Calculated properties

A B$_\text{Al}$ center in amorphous Al$_{25}$Hf$_{12.5}$O$_{62.5}$ (site average) was studied in DFT-HSE06 (remark: this method missed its lab check; a learned potential made the glass; only 1 of 6 sites gave a value), where its unrelaxed charge transition level from E$_{VBM}$, -1 → 0 in the -1 geometry equals 3.07 eV and its vertical defect level below E$_c$, charge state -1 to 0 equals 2.67 eV.